{"compound": "Sc₃WN₅", "space_group": "P1̄", "method": "DFT-r2SCAN", "D_calc [g/cm3]": 5.99, "cohesive energy Ec [eV/atom]": 6.45}
{"compound": "zinc-blende ZnS", "measured": "density 4.09 g/cm³ (sphalerite), a = 5.409 Å (zincblende, pure end member of linear composition fit)", "method": "DFT-HSE06", "D_calc [g/cm3]": 4.053, "avg. NN distance rNN [angstrom]": 2.349, "lattice parameter a [angstrom]": 5.425, "closest interatomic contact involving zinc [angstrom]": 2.349}
{"compound": "Zn₂TiO₄", "space_group": "C2/m", "measured": "Zn2TiO4 (spinel, Fd-3m): density 5.295 g/cm³ (X-ray density)", "method": "DFT-r2SCAN", "D_calc [g/cm3]": 5.12, "energy above the convex hull of competing phases [meV/atom]": 72, "cohesive energy Ec [eV/atom]": 5.01}
{"compound": "awaruite (FeNi₃)", "method": "DFT-r2SCAN", "D_calc [g/cm3]": 8.87, "energy above the convex hull of competing phases [meV/atom]": -29, "cohesive energy Ec [eV/atom]": 4.79, "N(EF) [per eV per atom]": 0.61}
{"compound": "Zr₃Pt₂CuInSn₂", "space_group": "Imm2", "method": "DFT-r2SCAN", "D_calc [g/cm3]": 9.43, "energy above the convex hull of competing phases [meV/atom]": 13, "cohesive energy Ec [eV/atom]": 5.45}
{"compound": "Cu₆In₂N", "space_group": "Fm3̄m", "method": "DFT-r2SCAN", "D_calc [g/cm3]": 8.701, "avg. NN distance rNN [angstrom]": 2.200, "lattice parameter a [angstrom]": 7.814, "mean first-shell distance ⟨R⟩ for the Cu site [angstrom]": 2.039}
{"compound": "Sc₂ON", "space_group": "R3̄m", "method": "r²SCAN+rVV10", "D_calc [g/cm3]": 4.49, "cohesive energy Ec [eV/atom]": 6.86, "N(EF) [per eV per atom]": 0.267}
{"compound": "Tl₃AsSe₃", "space_group": "R3m", "measured": "density 7.83 g/cm³", "method": "r²SCAN+rVV10", "D_calc [g/cm3]": 7.63, "energy above the convex hull of competing phases [meV/atom]": -24, "cohesive energy Ec [eV/atom]": 2.97}
{"compound": "GdY₃RuCl₅", "space_group": "P1", "method": "r²SCAN+U", "D_calc [g/cm3]": 4.29, "energy above the convex hull of competing phases [meV/atom]": 40}
{"compound": "Ba₂ZnTeO₆", "space_group": "Fm3̄m", "method": "DFT-r2SCAN", "D_calc [g/cm3]": 6.93, "energy above the convex hull of competing phases [meV/atom]": -41, "cohesive energy Ec [eV/atom]": 4.69}
{"compound": "Cu₃GeS₄", "space_group": "Pmn2₁", "method": "DFT-r2SCAN", "D_calc [g/cm3]": 4.52, "cohesive energy Ec [eV/atom]": 3.83, "N(EF) [per eV per atom]": 0.513}
{"compound": "YNbF₆", "space_group": "P4₂/mcm", "method": "DFT-r2SCAN", "D_calc [g/cm3]": 4.67, "energy above the convex hull of competing phases [meV/atom]": 126, "cohesive energy Ec [eV/atom]": 5.65}
{"compound": "Ti₃Nb₂Sb", "space_group": "C2/m", "method": "DFT-r2SCAN", "D_calc [g/cm3]": 6.99, "energy above the convex hull of competing phases [meV/atom]": 103, "cohesive energy Ec [eV/atom]": 5.10, "N(EF) [per eV per atom]": 0.98}
{"compound": "Sc₃B", "space_group": "P6̄m2", "method": "DFT-r2SCAN", "D_calc [g/cm3]": 3.18, "energy above the convex hull of competing phases [meV/atom]": 15, "cohesive energy Ec [eV/atom]": 4.89, "N(EF) [per eV per atom]": 0.63}
{"compound": "Ta₂₄W₇Fe", "space_group": "Fm3̄m", "method": "DFT-r2SCAN", "D_calc [g/cm3]": 17.12, "energy above the convex hull of competing phases [meV/atom]": 42, "cohesive energy Ec [eV/atom]": 7.88}
{"compound": "ScAg₃GaBi₃", "space_group": "P3m1", "method": "r²SCAN+rVV10", "D_calc [g/cm3]": 9.20, "energy above the convex hull of competing phases [meV/atom]": 71, "cohesive energy Ec [eV/atom]": 3.21, "N(EF) [per eV per atom]": 0.28}
{"compound": "beta-BaCu₂S₂", "method": "r²SCAN+rVV10", "D_calc [g/cm3]": 5.80, "energy above the convex hull of competing phases [meV/atom]": 8, "cohesive energy Ec [eV/atom]": 4.45}
{"compound": "NaCaP", "space_group": "F4̄3m", "method": "DFT-r2SCAN", "D_calc [g/cm3]": 2.020, "avg. NN distance rNN [angstrom]": 2.928, "lattice parameter a [angstrom]": 6.762, "⟨dNN⟩ (P site, 8-fold coordination) [angstrom]": 2.928}
{"compound": "CrVCoSi", "space_group": "F4̄3m", "method": "DFT-PBEsol", "D_calc [g/cm3]": 7.091, "avg. NN distance rNN [angstrom]": 2.435, "lattice parameter a [angstrom]": 5.625, "⟨dNN⟩ (V site, 8-fold coordination) [angstrom]": 2.435}
{"compound": "Mg₂AlNbO₆", "space_group": "R3", "method": "DFT-r2SCAN", "D_calc [g/cm3]": 4.33, "energy above the convex hull of competing phases [meV/atom]": 66, "cohesive energy Ec [eV/atom]": 6.07}
{"compound": "CeMgZr3N6", "space_group": "R3m", "method": "DFT-r2SCAN", "D_calc [g/cm3]": 5.51, "energy above the convex hull of competing phases [meV/atom]": 48, "cohesive energy Ec [eV/atom]": 6.34}
{"compound": "Sc₄Mn₄Si₇", "space_group": "I4/mmm", "measured": "density 4.44 g/cm³ (Zr4Co4Ge7 type, X-ray density, X-ray diffraction)", "method": "DFT-r2SCAN", "D_calc [g/cm3]": 4.41}
{"compound": "ScCo₄Zn", "space_group": "F4̄3m", "method": "DFT-r2SCAN", "D_calc [g/cm3]": 7.44}
{"compound": "GeTe₂", "space_group": "Fdd2", "method": "DFT-r2SCAN", "D_calc [g/cm3]": 4.75, "energy above the convex hull of competing phases [meV/atom]": 12, "cohesive energy Ec [eV/atom]": 2.84}